Computed values

Q: What does SG4 give for cubic RbPbCl3?
A: The relative energy vs. the R-3c polymorph is 26.66 meV per atom.